DFT results

| formula | space group | method | result |
|---|---|---|---|
| La2GaBi | Cmcm | r2SCAN+rVV10 | cell volume V (Z = 4) 524.6 Å³ |
| VTaNbC3 | P3m1 | GGA-PBEsol | volume of the conventional unit cell (Z = 1) 61.64 Å³; volume per atom 10.27 Å³ |